Simulation summary

CsAlSe₃ (Cc) was studied in HSE06, where its calculated band gap equals 2.84 eV.
ordered Ga₀.₈₇₅Al₀.₁₂₅P (F-43m) was studied in r²SCAN, where its mean on site force constant (Ga) equals 171 N/m, its mean on site force constant (Al) equals 188 N/m and its mean on site force constant (P) equals 204 N/m.
Within r²SCAN, Sr₃Pt₂Sn₃ (Cmcm) is found to have a permittivity at 633 nm (ε1) of 0.76 and a permittivity at 633 nm (ε2) of 13.
Within r2SCAN+SOC, AgHg₂InTe₄ (I-42m) (remark: The undoped crystal's own electrons and holes change the coefficient by 10 μV/K or more up to 10¹⁹ per cm³ at 300 K, up to 10¹⁹ at 600 K and up to 10²⁰ at 900 K, and the second set's often at heavier doping and lower temperature too. Those values, of which some even have their sign reversed, hang on the gap, and on giving electrons and holes the same relaxation time. r2SCAN usually makes a gap too narrow. HSE06 gives these bands a gap of 0.25 eV) is found to have a undoped carriers of each sign (300 K) of 6.7e+17 per cm³, a undoped carriers of each sign (600 K) of 2.8e+18 per cm³ and a undoped carriers of each sign (900 K) of 6.9e+18 per cm³.